r²SCAN+rVV10 with HSE06 band edges gives the H_{i} defect in cesium oxide (Cs2O2) (Immm, No. 71) (remark: further charges may be stable) a transition level above valence band (0/-1) of 1.08 eV and a transition level below conduction band (0/-1) of 2.14 eV.
r²SCAN+U predicts that manganese vanadium oxide (MnVO4) (C2/m, No. 12) has a volume of 11.9 Å³/atom.
HSE06 predicts that the La-Ir-In compound LaIr2In9 (P6/mmm, No. 191) has a computed band gap of 0.00 eV.
r²SCAN predicts that the Nb-Rh-In compound NbRh5In4 (P4/mmm, No. 123) has a permittivity at 633 nm (ε1) of 2.1 and a permittivity at 633 nm (ε2) of 17.